| compound | space group | system | method | result |
|---|---|---|---|---|
| TiVO3 (titanium vanadium oxide) | No. 148 | gap: HSE06, wavelength: 589, thickness: 500 | an independent-particle absorption spectrum (r2SCAN+U, shifted to HSE06's gap) | calculated height of the onset of absorption above the band gap 0.26 eV; refractive index at 589 nm 4.31; birefringence at 589 nm 1.222 |
| Cs2Hg3I8 (cesium mercury iodide) | No. 8 | gap: HSE06, wavelength: 589, thickness: 500 | an independent-particle absorption spectrum (r2SCAN, shifted to HSE06's gap) | calculated height of the onset of absorption above the band gap 0.05 eV; refractive index at 589 nm 2.16; birefringence at 589 nm 0.127 |
| stibioclaudetite (SbAsO3) | No. 14 | - | an independent-particle absorption spectrum (r2SCAN, shifted to HSE06's gap) | calculated height of the onset of absorption above the band gap 0.12 eV; birefringence at 589 nm 0.088; refractive index at 589 nm 2.14 |
| Ti2La2O5S2 | No. 139 | gap: HSE06, wavelength: 589, thickness: 500 | an independent-particle absorption spectrum (r2SCAN, shifted to HSE06's gap) | calculated height of the onset of absorption above the band gap 0.72 eV; refractive index at 589 nm 2.53; birefringence at 589 nm 0.000 |
| Mg3P2 (magnesium phosphide) | No. 164 | - | an independent-particle absorption spectrum (r2SCAN, shifted to G0W0's gap) | calculated height of the onset of absorption above the band gap 1.01 eV; birefringence at 589 nm 0.149; refractive index at 589 nm 3.00 |